Within PBE+U, CrIn6O9Sn2 (Fm-3m, cubic) is found to have a unit-cell volume (Z = 4) of 1230 Å³ and a volume per atom of 17.08 Å³. Within r²SCAN+rVV10, Zr3TaSe8 (R-3m) is found to have a unit-cell volume (hexagonal axes, Z = 3) of 904.7 Å³ and a volume per atom of 25.13 Å³. PdTa3 (Cmmm, orthorhombic) was studied in r²SCAN+SOC, where its unit-cell volume (8 atoms) equals 136.7 Å³ and its volume per atom equals 17.09 Å³. IrNiZn6 (Pmm2, orthorhombic) was studied in HISS, where its unit-cell volume (Z = 1) equals 106.8 Å³. CrP (I41md) was studied in PBEsol, where its unit-cell volume (Z = 4) equals 95.18 Å³. Mo2C (P-31m) was studied in r²SCAN, where its unit-cell volume (Z = 3) equals 112.0 Å³. Within PET-OMat-S (machine-learned potential), Ca4S3Se (P4/mmm, tetragonal) is found to have a unit-cell volume of 193.5 Å³, a number of formula units Z of 1 and a volume per atom of 24.19 Å³. Within r²SCAN+U, CuMg2O3 (Immm, orthorhombic) is found to have a unit-cell volume of 112.1 Å³ and a number of atoms in the cell of 12. CaHfO3 (Cmcm) was studied in PBE, where its unit-cell volume (Z = 4) equals 255.0 Å³. Within r²SCAN, AsB2N (P-4m2, tetragonal) is found to have a unit-cell volume (Z = 1) of 38.28 Å³. Within PBEsol, Al2Ga3In2Sb7 (R3m, rhombohedral) is found to have a unit-cell volume (hexagonal axes) of 1278 Å³ and a number of formula units Z of 3. LaNi2Si (Pmmn, orthorhombic) was studied in SOGGA, where its unit-cell volume equals 133.9 Å³, its number of atoms in the cell equals 8 and its volume per atom equals 16.74 Å³.